Calculated properties

Formula, Space group, Functional, Result
monoclinic CuCoMnSe₃, P2₁/m, r²SCAN+SOC, "orbital moments (spins along b, Cu) 0.003 μB; orbital moments (spins along b, Co) 0.100 μB"
NiCrN2, I-42d, r²SCAN+SOC, "orbital moments (spins along c, Ni) 0.060 μB; orbital moments (spins along c, Cr) -0.014 μB; orbital moments (spins along a, Ni) 0.060 μB; orbital moments (spins along a, Cr) -0.011 μB"
VMoCo6, P4/mmm, r²SCAN+SOC, "orbital moments (spins along c, V) -0.009 μB; orbital moments (spins along a, V) -0.010 μB"
Sc2CrZnC, P4/mmm, r²SCAN+SOC, "orbital moments (spins along c, Zn) -0.002 μB; orbital moments (spins along a, Zn) -0.001 μB"
cubic Ti₂FeRh, Fm3̄m, r²SCAN+SOC, "orbital moments (spins along a, Ti) -0.012 μB; orbital moments (spins along a, Fe) 0.019 μB; orbital moments (spins along a, Rh) 0.018 μB"
Mo8Fe, I4/mmm, r²SCAN+SOC, "orbital moments (spins along c, Fe) 0.071 μB; orbital moments (spins along a, Fe) 0.065 μB"
monoclinic Hg₂TiV₂S₆, C2/m, r²SCAN+SOC, "orbital moments (spins along b, V) -0.026 μB"
cubic Rh₂NbIn, Fm3̄m, r²SCAN+SOC, "orbital moments (spins along a, Rh) 0.016 μB"
cubic Fe₂Ni₂₁B₆, Fm3̄m, r²SCAN+SOC, "orbital moments (spins along a, Fe) 0.050 μB"
cubic CrMnRuSn, F4̄3m, r²SCAN+SOC, "orbital moments (spins along a, Cr) -0.008 μB; orbital moments (spins along a, Mn) 0.014 μB"
cubic SrY₃Co, Pm3̄m, r²SCAN+SOC, "orbital moments (spins along a, Co) 0.036 μB"
Li2MnV2S6, C2/m, r²SCAN+SOC, "orbital moments (spins along b, V) -0.032 μB"